First-principles data

When Si₂TeS₂ (space group Cc) is calculated with AMSET without the carriers' screening of phonons (r2SCAN's bands fitted to HSE06's, with spin-orbit coupling), the hole mobility at 600 K (AMSET) is 5 cm2/V·s, the (S²σ)_max for hole doping (AMSET, T = 600 K) is 6.7 μW/(cm K²), the S (AMSET, p = 10¹⁹ cm⁻³, T = 600 K) is 471 uV/K, the maximum p-type thermoelectric figure of merit at 600 K (assumed κL) is 0.31, the μh (AMSET, 600 K, second-best axis) is 6 cm2/V·s and the intrinsic hole–polar-phonon scattering rate at 600 K is 217.4 per ps.
When ordered ZnSe₀.₂₅S₀.₇₅ (space group Pmm2) (temperature: 600, bands: hse06, carriers: holes, doping: 19) is calculated with AMSET without the carriers' screening of phonons (r2SCAN's bands fitted to HSE06's, with spin-orbit coupling), the hole mobility at 600 K (AMSET) is 13 cm2/V·s, the μh (AMSET, 600 K, second-best axis) is 8 cm2/V·s, the POP share of the total hole scattering rate at 600 K (pure crystal) is 94 %, the intrinsic hole–polar-phonon scattering rate at 600 K is 176.6 per ps, the AMSET carrier mobility at a p-type doping level of 10¹⁹ cm⁻³ and T = 600 K is 10 cm2/V·s and the p-type conductivity at p = 10¹⁹ cm⁻³ and 600 K (AMSET) is 16 S/cm.
When CuZn2InSe4 (space group I-42m) (temperature: 600, bands: hse06, carriers: holes, doping: 19) is calculated with AMSET without the carriers' screening of phonons (r2SCAN's bands fitted to HSE06's, with spin-orbit coupling), the hole mobility at 600 K (AMSET) is 18 cm2/V·s, the μh (AMSET, 600 K, second-best axis) is 18 cm2/V·s, the POP share of the total hole scattering rate at 600 K (pure crystal) is 97 %, the intrinsic hole–polar-phonon scattering rate at 600 K is 111.6 per ps, the AMSET carrier mobility at a p-type doping level of 10¹⁹ cm⁻³ and T = 600 K is 15 cm2/V·s and the p-type conductivity at p = 10¹⁹ cm⁻³ and 600 K (AMSET) is 24 S/cm.
When Al2SbP (space group I-42d) is calculated with AMSET without the carriers' screening of phonons (r2SCAN's bands fitted to HSE06's, with spin-orbit coupling), the hole mobility at 600 K (AMSET) is 51 cm2/V·s, the (S²σ)_max for hole doping (AMSET, T = 600 K) is 32.5 μW/(cm K²), the S (AMSET, p = 10¹⁹ cm⁻³, T = 600 K) is 414 uV/K, the maximum p-type thermoelectric figure of merit at 600 K (assumed κL) is 0.87, the μh (AMSET, 600 K, second-best axis) is 47 cm2/V·s and the intrinsic hole–polar-phonon scattering rate at 600 K is 41.5 per ps.